Calculated properties

Within DFT (PBEsol), B20 PtAl (P213) is found to have an electron-phonon coupling strength λ of 0.137 and an average distance an electron travels between collisions at 300 K of 17.79 nm.
Within DFT (PBEsol), ordered Hf0.25Zr0.75C (Pm-3m) is found to have an electron-phonon coupling strength λ of 0.175 and an average distance an electron travels between collisions at 300 K of 21.05 nm.
Within DFT (r2SCAN), VAl (Cmmm) is found to have an electron-phonon coupling strength λ of 0.250 and an average distance an electron travels between collisions at 300 K of 10.05 nm.
Hf2NbVN2 (Pm) was studied in DFT (r2SCAN), where its electron-phonon coupling strength λ equals 0.283 and its average distance an electron travels between collisions at 300 K equals 6.718 nm.
Within DFT (r2SCAN), Au3In (Pmm2) is found to have an electron-phonon coupling strength λ of 0.600 and an average distance an electron travels between collisions at 300 K of 8.426 nm.
Mg2PtCu (Fm-3m) was studied in DFT (r2SCAN), where its electron-phonon coupling strength λ equals 0.298 and its average distance an electron travels between collisions at 300 K equals 17.98 nm.
TaHf2Mo3Al2 (C2) was studied in DFT (PBEsol) (remark: doubtful), where its electron-phonon coupling strength λ equals 1.793 and its average distance an electron travels between collisions at 300 K equals 0.947 nm.
Within DFT (r2SCAN), Ti2NbSn (Ama2) (lattice fixed to that of Ti2VSn) (remark: doubtful) is found to have an electron-phonon coupling strength λ of 1.278 and an average distance an electron travels between collisions at 300 K of 1.003 nm.